When V_Ti in LiNbO3-type zinc metatitanate (R3c) (in the growth that favours it most) is calculated with r2SCAN with HSE06 band edges, the energy of formation for net charge +3 with the electron chemical potential at the VBM is 3.31 eV, the energy of formation for net charge +1 with the electron chemical potential at the VBM is 4.15 eV, the energy of formation for net charge 0 with the electron chemical potential at the VBM is 5.73 eV, the energy of formation for net charge -1 with the electron chemical potential at the VBM is 7.71 eV, the energy of formation for net charge -2 with the electron chemical potential at the VBM is 9.53 eV and the energy of formation for net charge -3 with the electron chemical potential at the VBM is 10.65 eV. When Mg_i in ordered Mg0.125Zn0.875O (Cm) (in the growth that favours it most) is calculated with r2SCAN with HSE06 band edges (remark: further charges may be stable), the energy of formation for net charge +2 with the electron chemical potential at the VBM is -1.72 eV, the energy of formation for net charge +1 with the electron chemical potential at the VBM is 0.92 eV and the energy of formation for net charge 0 with the electron chemical potential at the VBM is 3.69 eV. When V_Si in Ga2MgSiAs4 (I-42m) (in the growth that favours it most) is calculated with r2SCAN with HSE06 band edges (remark: further charges may be stable), the energy of formation for net charge -4 with the electron chemical potential at the VBM is 8.19 eV. We ran r2SCAN+rVV10 with HSE06 band edges on S_i in magnesium thioaluminate (MgAl2S4) (R-3m) (in the growth that favours it most) (remark: further charges may be stable) and found that its energy of formation for net charge 0 with the electron chemical potential at the VBM is 1.67 eV, its energy of formation for net charge -1 with the electron chemical potential at the VBM is 4.08 eV and its energy of formation for net charge -2 with the electron chemical potential at the VBM is 5.44 eV.